{"compound": "C10H10Cl2CoN2O2", "space_group": "C2/c", "method": "HSE06", "calculated bandgap [eV]": 4.02}
{"compound": "La2Pt4AuSb3", "space_group": "P-4m2", "method": "r2SCAN", "La 5d partial density of states at the Fermi level per eV per La atom": 0.55, "La 4f partial density of states at the Fermi level per eV per La atom": 0.10, "Pt 5d partial density of states at the Fermi level per eV per Pt atom": 0.26, "Au 5d partial density of states at the Fermi level per eV per Au atom": 0.086, "Sb 5s partial density of states at the Fermi level per eV per Sb atom": 0.031, "Sb 5p partial density of states at the Fermi level per eV per Sb atom": 0.30}
{"compound": "tetragonal InPd₂Hf₂", "space_group": "P4/mbm", "method": "r2SCAN", "remark": "has imaginary modes; without LO-TO splitting", "highest-frequency Γ mode without LO–TO splitting [cm⁻¹]": 209}
{"compound": "rhombohedral ordered In₀.₅Al₀.₅As", "space_group": "R3m", "system": "Al self-interstitial (Alᵢ)", "method": "r²SCAN+rVV10 with HSE06 band edges", "remark": "further charges may be stable", "zero-phonon line energy E_ZPL for capture of a hole by the defect with charge +2 [eV]": 0.74, "dFC (hole capture, initial charge state +2) [eV]": 0.15, "mean phonon energy ħω for hole capture at q = +2 [meV]": 28, "lower limit of the Huang-Rhys parameter for hole capture at q = +2": 5.3, "classical activation energy for non-radiative capture of a hole by the defect with charge +2 [eV]": 0.59, "Eem (radiative h⁺ capture, initial charge +2) [eV]": 0.59}
{"compound": "SbI₃ (01-12) covered by NiSi (001)", "method": "r²SCAN+rVV10", "d_min (film–substrate) [Å]": 2.50, "interface dipole [eV]": -0.335}
{"compound": "AgHg2AlTe4", "space_group": "I-42m", "method": "r²SCAN+rVV10", "basal-plane hole effective mass [m₀]": 0.66, "c-axis hole effective mass [m₀]": 0.59}
{"compound": "orthorhombic GaZn₂Y₂", "space_group": "Cmmm", "method": "r2SCAN", "Y 4d partial density of states at the Fermi level per eV per Y atom": 1.24, "Zn 3d partial density of states at the Fermi level per eV per Zn atom": 0.019, "Ga 4s partial density of states at the Fermi level per eV per Ga atom": 0.023, "Ga 4p partial density of states at the Fermi level per eV per Ga atom": 0.47}
{"compound": "monoclinic Ga₂Sr₆N", "space_group": "P2₁/c", "method": "r2SCAN", "remark": "metallic, and in good metals electrons carry most of the heat", "K/G": 1.48, "longitudinal sound velocity vL [km/s]": 3.30, "shear wave velocity [km/s]": 1.96, "mean sound speed [km/s]": 2.17, "Debye temperature [K]": 200, "minimum lattice thermal conductivity [W/mK]": 0.38}